DFT results

Mg8FeAl15O32 (R-3m) was studied in a learned potential, harmonic, at constant volume, on a structure that the potential relaxed and DFT didn't, where its harmonic vibrational heat capacity at T = 298 K using a machine-learning force field (MLFF) equals 913 J/(mol K).

glassy silicon barium oxide (Si$_{0.64}$Ba$_{0.36}$O$_{1.64}$) was studied in r2SCAN+rVV10 (remark: a learned potential made the glass), where its vibrational contribution to the entropy at 300 K equals 2.37 k_B per atom and its zero point energy E$_{ZP}$ equals 86.0 meV atom⁻¹.

Within r2SCAN, Ca$_{7}$In$_{10}$ (R$\bar{3}$m) is found to have an energy above the ground-state hull of 129 meV atom⁻¹, a crystal binding energy relative to isolated atoms of 2.73 eV per atom, a DOS at the Fermi level of 0.41 per eV per atom, an unrenormalized Sommerfeld coefficient γ$_{0}$ of 16.3 mJ/(mol K²) and a D$_{calc}$ of 4.78 g/cc.

LaCoSb$_{2}$ (P4/nmm) was studied in PBEsol+DMFT, where its electronic specific-heat coefficient γ equals 23.492 mJ/(mol K²).

Co2Si (Pnma) was studied in r2SCAN, where its C$_{V}$ at 50 K equals 7.5 J/(mol K), its C$_{V}$ at 100 K equals 30.0 J/(mol K), its C$_{V}$ at 200 K equals 55.8 J/(mol K), its C$_{V}$ at 298 K equals 65.1 J/(mol K), its C$_{V}$ at 600 K equals 72.3 J/(mol K) and its C$_{V}$ at 1000 K equals 73.8 J/(mol K). In experiments on Co2Si (Pnma), the heat capacity is 70.67 J/(mol K) (298.15 K).

La$_{2}$MnGe$_{4}$ (Amm2) was studied in r2SCAN, where its energy above the ground-state hull equals 48 meV atom⁻¹, its crystal binding energy relative to isolated atoms equals 4.48 eV per atom, its DOS at the Fermi level equals 0.37 per eV per atom, its unrenormalized Sommerfeld coefficient γ$_{0}$ equals 6.09 mJ/(mol K²) and its D$_{calc}$ equals 6.45 g/cc.

Within PBEsol+DMFT, MgPd$_{5}$ (R32) is found to have an electronic specific-heat coefficient γ of 10.230 mJ/(mol K²).

Within r2SCAN+rVV10, chalcopyrite copper gallium telluride (CuGaTe2) (I$\bar{4}$2d) is found to have a vibrational contribution to the entropy at 50 K of 24.4 J/(mol K), a vibrational contribution to the entropy at 100 K of 63.6 J/(mol K), a vibrational contribution to the entropy at 200 K of 121.2 J/(mol K), a vibrational contribution to the entropy at 298 K of 158.8 J/(mol K), a vibrational contribution to the entropy at 600 K of 227.2 J/(mol K) and a vibrational contribution to the entropy at 1000 K of 277.6 J/(mol K).

Tl$_{4}$Y$_{3}$PaTe$_{8}$ (R$\bar{3}$m) was studied in r2SCAN+rVV10, where its energy above the ground-state hull equals 26 meV atom⁻¹, its crystal binding energy relative to isolated atoms equals 4.19 eV per atom, its DOS at the Fermi level equals 0.18 per eV per atom, its unrenormalized Sommerfeld coefficient γ$_{0}$ equals 6.7 mJ/(mol K²), its D$_{calc}$ equals 7.05 g/cc and its DFT+SOC formation energy equals -1.062 eV per atom.

Within r2SCAN, Ba$_{4}$Cu$_{11}$Te$_{8}$S$_{2}$ (Pm) is found to have an energy above the ground-state hull of 0.0 meV atom⁻¹, a crystal binding energy relative to isolated atoms of 3.79 eV per atom, a DOS at the Fermi level of 0.21 per eV per atom, an unrenormalized Sommerfeld coefficient γ$_{0}$ of 12.5 mJ/(mol K²), a D$_{calc}$ of 6.55 g/cc and a DFT+SOC formation energy of -0.781 eV per atom.

Within r2SCAN, Mg$_{2}$Zr$_{3}$TiC$_{2}$ (P3m1) is found to have an energy above the ground-state hull of 59 meV atom⁻¹, a crystal binding energy relative to isolated atoms of 5.56 eV per atom, a DOS at the Fermi level of 0.69 per eV per atom, an unrenormalized Sommerfeld coefficient γ$_{0}$ of 13.04 mJ/(mol K²) and a D$_{calc}$ of 4.49 g/cc.

Within r2SCAN, CaCo$_{2}$Ga (R$\bar{3}$m) is found to have an energy above the ground-state hull of 101 meV atom⁻¹, a crystal binding energy relative to isolated atoms of 3.76 eV per atom, a DOS at the Fermi level of 0.37 per eV per atom, an unrenormalized Sommerfeld coefficient γ$_{0}$ of 3.48 mJ/(mol K²) and a D$_{calc}$ of 5.02 g/cc.

Within r2SCAN, Sc2Zr3Co2 (C2/m) is found to have an energy above the ground-state hull of 61 meV atom⁻¹, a crystal binding energy relative to isolated atoms of 5.08 eV per atom, a DOS at the Fermi level of 0.76 per eV per atom, an unrenormalized Sommerfeld coefficient γ$_{0}$ of 12.53 mJ/(mol K²) and a D$_{calc}$ of 5.77 g/cc.

Within r2SCAN, Mn$_{3}$NiPt$_{12}$ (P4/mmm) is found to have an energy above the ground-state hull of 8 meV atom⁻¹, a crystal binding energy relative to isolated atoms of 5.56 eV per atom, a DOS at the Fermi level of 0.85 per eV per atom, an unrenormalized Sommerfeld coefficient γ$_{0}$ of 31.8 mJ/(mol K²), a D$_{calc}$ of 18 g/cc and a DFT+SOC formation energy of -0.384 eV per atom.

TiMo4 (I4/m) was studied in PBEsol+DMFT, where its electronic specific-heat coefficient γ equals 7.815 mJ/(mol K²).

Heusler TiNi2Ga (Fm-3m) was studied in PBEsol+DMFT, where its electronic specific-heat coefficient γ equals 10.448 mJ/(mol K²).